Simulation summary

Compound	Symmetry	Case	Theory	Remark	Result
CdMgTeSe	R3m	free holes	HSE06+SOC	-	highest power factor normalised by the relaxation time at room temperature 5.7 ×10¹⁰ W/(m K² s); highest power factor normalised by the relaxation time at 600 K 12 ×10¹⁰ W/(m K² s); highest power factor normalised by the relaxation time at 900 K 17 ×10¹⁰ W/(m K² s)
Ba7Bi4O	C2/m	electrons	HSE06+SOC	-	highest power factor normalised by the relaxation time at room temperature 9.7 ×10¹⁰ W/(m K² s); highest power factor normalised by the relaxation time at 600 K 18 ×10¹⁰ W/(m K² s); highest power factor normalised by the relaxation time at 900 K 22 ×10¹⁰ W/(m K² s)
spinel MgGa2O4	Fd-3m	holes	HSE06+SOC	-	highest power factor normalised by the relaxation time at room temperature 47 ×10¹⁰ W/(m K² s); highest power factor normalised by the relaxation time at 600 K 61 ×10¹⁰ W/(m K² s); highest power factor normalised by the relaxation time at 900 K 64 ×10¹⁰ W/(m K² s)
KDP-type NH6AsO4	-	electrons in the conduction band	HSE06+SOC	-	highest power factor normalised by the relaxation time at room temperature 3.0 ×10¹⁰ W/(m K² s); highest power factor normalised by the relaxation time at 600 K 8.4 ×10¹⁰ W/(m K² s); highest power factor normalised by the relaxation time at 900 K 15 ×10¹⁰ W/(m K² s)
VNb9O25	I-4	free holes	HSE06+SOC	The holes are so heavy that they may hop rather than move in bands, which the calculation assumes	highest power factor normalised by the relaxation time at 900 K 11 ×10¹⁰ W/(m K² s)
Pr2O2S	P-3m1	electrons in the conduction band	r²SCAN+SOC	-	highest power factor normalised by the relaxation time at room temperature 6.6 ×10¹⁰ W/(m K² s); highest power factor normalised by the relaxation time at 600 K 18 ×10¹⁰ W/(m K² s); highest power factor normalised by the relaxation time at 900 K 31 ×10¹⁰ W/(m K² s)
LaAlB2O6	R-3	electrons in the conduction band	HSE06+SOC	-	highest power factor normalised by the relaxation time at 600 K 38 ×10¹⁰ W/(m K² s)
PbCs2O3	Cmcm	free holes	HSE06+SOC	-	highest power factor normalised by the relaxation time at 900 K 20 ×10¹⁰ W/(m K² s)
SrIr2Ge2	I4/mmm	electrons	HSE06+SOC	-	highest power factor normalised by the relaxation time at room temperature 0.012 ×10¹⁰ W/(m K² s); highest power factor normalised by the relaxation time at 600 K 0.055 ×10¹⁰ W/(m K² s); highest power factor normalised by the relaxation time at 900 K 0.14 ×10¹⁰ W/(m K² s)
Ga2TeSe2	I41md	electrons	r²SCAN+SOC	-	peak τ-scaled power factor σS²/τ at room temperature under the constraint abs(S) ≥ 100 μV K⁻¹ 13 ×10¹⁰ W/(m K² s)
BiBO3	P21/c	electrons	HSE06+SOC	-	highest power factor normalised by the relaxation time at room temperature 16 ×10¹⁰ W/(m K² s); highest power factor normalised by the relaxation time at 600 K 26 ×10¹⁰ W/(m K² s); highest power factor normalised by the relaxation time at 900 K 29 ×10¹⁰ W/(m K² s)
Hf7TiO16	P1	holes	r²SCAN+SOC	-	highest power factor normalised by the relaxation time at room temperature 12 ×10¹⁰ W/(m K² s); highest power factor normalised by the relaxation time at 600 K 22 ×10¹⁰ W/(m K² s); highest power factor normalised by the relaxation time at 900 K 25 ×10¹⁰ W/(m K² s)